Computed values

Crystal	Symmetry	System	experiment	Method	Remark	Result
La3Ni7Au2	#166	-	-	DFT-r2SCAN	-	spectral width of the hyperbolic regime 0.00 eV; average imaginary part of the interband relative permittivity (800–2500 nm) 46
ordered Na0.8K0.2I	#71	-	-	DFT-r2SCAN	-	formation energy per atom -1.63 eV/atom
K2CaThS4	P2/m	-	-	r2SCAN+rVV10	-	me* along b 0.61 m₀; electron effective mass along [101] 0.64 m₀; electron effective mass at 4° from [10−1] 3.2 m₀
Gd3Mg3CuGa2	P-62m	-	-	DFT-r2SCAN	-	Gd 5d partial density of states at the Fermi level per eV per Gd atom 0.64; Gd 4f partial density of states at the Fermi level per eV per Gd atom 0.023; Cu 3d partial density of states at the Fermi level per eV per Cu atom 0.034; Ga 4s partial density of states at the Fermi level per eV per Ga atom 0.010; Ga 4p partial density of states at the Fermi level per eV per Ga atom 0.41
α-Ta5Si3	I4/mcm	-	formation enthalpy -335 kJ/mol (298 K)	DFT-PBEsol	-	formation energy per atom -0.67 eV/atom
Bi(HSeO3)(SeO3)	Cc	-	-	DFT-HSE06	-	high-frequency relative permittivity 3.62; index of refraction (n) 1.90; birefringence 0.183; optical reflectivity at photon energies below Eg 0.097; electronic polarizability 15.7 Å³ per formula unit
barium germanate	#2	-	-	DFT-r2SCAN	-	bandgap pressure coefficient αP 32.2 meV/GPa; theoretical V(dE_g/dV) -1.53 eV; theoretical hydrostatic deformation potential of the lowest direct gap (dE/d ln V) -1.06 eV; bulk modulus B 47.6 GPa
magnesium metaborate	#82	(121) surface plane	-	DFT-r2SCAN	may be polar	surface energy per unit area 1.24 J m-2
Rb2AmTe3O12	#166	-	-	DFT-r2SCAN	-	energy above the hull (EAH) 0.0 meV per atom; atomisation energy per atom 4.11 eV/atom; ρ_calc 5.66 g/cm3; formation enthalpy with spin-orbit coupling -1.631 eV/atom
Al3AsSb2	#44	pressure: 4.5 GPa	-	DFT-PBEsol	-	lowest optical-branch frequency at the BZ center (negative for an imaginary mode) 53.10 1/cm; average lattice thermal conductivity at 300 K 25.17 W m-1 K-1; orientation-averaged phonon thermal conductivity at 300 K for isotopically pure material 25.57 W m-1 K-1
Y2Sb	P4/nmm	-	-	r2SCAN+rVV10	-	average volume per atom 28.1 A^3/atom
C10H6N2O4Se2	P21/c	-	-	DFT-HSE06	-	theoretical direct band gap 1.88 eV; theoretical band gap including spin-orbit coupling 1.88 eV
In2O3-ZnO glass (molar ratio 47.1:52.9)	-	-	-	r2SCAN+rVV10	a learned potential made the glass; this method failed its lab check; its conductivities tend to be low	Allen–Feldman thermal conductivity κAF at T = 100 K 0.478 W m-1 K-1; Allen–Feldman thermal conductivity κAF at T = 150 K 0.621 W m-1 K-1; Allen–Feldman thermal conductivity κAF at T = 200 K 0.717 W m-1 K-1; Allen–Feldman thermal conductivity κAF at T = 250 K 0.781 W m-1 K-1; Allen–Feldman thermal conductivity κAF at T = 400 K 0.876 W m-1 K-1; Allen–Feldman thermal conductivity κAF at T = 500 K 0.903 W m-1 K-1
Ag2GeF8	C2/m	-	-	r2SCAN+rVV10	-	separation of the two highest valence bands in the VBM spin channel 0.03 eV
TlAl3V4O16	#148	-	-	DFT-HSE06	-	theoretical Eg 3.67 eV
TbMo6Se8 Chevrel phase	-	-	-	DFT-r2SCAN	-	electric field gradient (EFG) Vzz at molybdenum nuclei -3.22 ×10²¹ V/m²; EFG asymmetry (Mo) 0.94; absolute value of eQV_zz/h at the molybdenum nucleus 1.71 MHz; maximum molybdenum nuclear quadrupole resonance (NQR) frequency 0.457 MHz
Cd2ZnS3	#36	temperature: 300	-	r2SCAN+rVV10	-	lattice contribution to the thermal conductivity at 300 K, maximized over direction (Boltzmann equation, r2SCAN functional) 8.14 W m-1 K-1; r2SCAN-BTE orientationally averaged lattice thermal conductivity at 300 K in the isotopically pure limit 8.02 W m-1 K-1; four-phonon contribution to the total scattering rate of heat-carrying phonons at 300 K (BTE, r2SCAN) 25.2 %; cutoff MFP giving half of the total lattice thermal conductivity at 300 K by the BTE with the r2SCAN meta-GGA 139.5 nm; phononic thermal conductivity κph parallel to the crystallographic a axis at 300 K from the BTE at the r2SCAN level 7.34 W m-1 K-1; r2SCAN lattice thermal conductivity κL in the b direction at 300 K from the phonon Boltzmann equation 7.78 W m-1 K-1
Sc2AlSi2	#127	-	-	DFT-r2SCAN	-	energy below which phonons contribute half of the electrical resistivity at 77 K 22 meV
tin sesquioxide	#14	-	-	optB86b-vdW	-	exfoliation energy normalised by in-plane area 24.6 meV/Å^2
zincblende aluminum arsenide	#216	-	-	DFT-r2SCAN	-	gravimetric heat capacity at constant volume (298 K) 0.430 J/g·K
Ba2TeSe2	#139	-	-	DFT-HSE06	-	theoretical Eg 1.97 eV
Y2RuPtAl4	#38	-	-	DFT-r2SCAN	-	stiffness coefficient c11 148 GPa; stiffness coefficient c12 97.7 GPa; stiffness coefficient c13 52.6 GPa; stiffness coefficient c22 186 GPa; stiffness coefficient c23 68.3 GPa; stiffness coefficient c33 124 GPa
BiVWO6	#33	temperature: 300	-	r2SCAN+U	-	Γ_4ph/Γ_total of heat-carrying phonons at 300 K (r2SCAN+U, BTE) 14.0 %; phonon mean free path at 50% cumulative lattice thermal conductivity at 300 K (BTE, r2SCAN+U) 16.9 nm
tetragonal SrO2(001) on cubic SnTe(100)	-	-	-	r2SCAN+rVV10	-	work of separation per unit area 0.40 J m-2; shortest nearest-neighbor distance across the interface 3.04 Å; interface dipole barrier -0.36 eV